| Formula | Functional | Remark | Result |
|---|---|---|---|
| Se (10-10) [P3121]/HfO2 (110) [Pca21] interface | r2SCAN+rVV10 | - | work of separation 0.535 J/m²; shortest distance across 2.34 Å; interface dipole 0.377 eV |
| I-42d ZnGeP2(101) on I-42d CuGaS2(101), fit 2 | r2SCAN+rVV10 | - | work of separation 1.25 J/m²; shortest distance across 2.18 Å |
| BeO (0001)A [P63mc]/LiO (0001) [P63/mmc] interface | r2SCAN+rVV10 | - | work of separation 1.59 J/m²; shortest distance across 1.84 Å; interface dipole 1.47 eV |
| Ta(110) on N-ended Ta2N(11−21) (ε-Fe2N structure) | r2SCAN+rVV10 | - | work of separation 4.23 J/m²; work of adhesion (at most twice the metal's surface energy) 4.23 J/m²; contact angle 61.3 degrees; spacing 1.29 Å |
| C2/m Al2O3(100) on P63/mmc MgMoN2(10-12) | r2SCAN+rVV10 | - | work of separation 1.38 J/m²; shortest distance across 1.89 Å; interface dipole -0.02 eV |
| Tl (0001)/N-terminated Ta2N (−12−11) interface | r2SCAN+rVV10 | - | work of separation 1.42 J/m²; work of adhesion (at most twice the metal's surface energy) 0.94 J/m²; contact angle 0 degrees; spacing 1.81 Å |
| IrF3 (01-12) [R-3c]/HfO2 (010) [Pbca] interface | r2SCAN+rVV10 | - | work of separation 2.46 J/m²; shortest distance across 2.02 Å; interface dipole 1.71 eV |
| Ag (100) [Fm-3m]/BaGeO3 (001) [P212121] interface | r2SCAN+rVV10 | this method failed a lab check: work of separation | work of separation 0.63 J/m² |
| Ir (110) [Fm-3m]/Li3P (10-10) [P63/mmc] interface, fit 3 | r2SCAN+rVV10 | this method failed a lab check: work of separation | work of separation 2.77 J/m² |
| TaNi2 (110) [I4/mmm]/Ta (110) [Im-3m] interface | r2SCAN+rVV10 | - | work of separation 4.89 J/m²; shortest distance across 2.58 Å; contact potential -0.11 eV |
| Sb (0001) [R-3m]/Sb2Te2Se (0001) [R-3m] interface | r2SCAN+rVV10 | this method failed a lab check: work of separation | work of separation 0.373 J/m² |
| PbSe (111) [Fm-3m]/Cr2O3 (0001) [R-3c] interface | r2SCAN+rVV10 | - | work of separation 0.780 J/m²; shortest distance across 2.52 Å; interface dipole 0.779 eV |